Task: estimate the r2SCAN+rVV10 result for SnCd4Mg10Te16 (Pma2).
Answer: bulk elastic modulus 35 GPa

Task: estimate the r2SCAN meta-GGA result for Ru6Mn5Sb5 (I-4).
Answer: bulk elastic modulus 145 GPa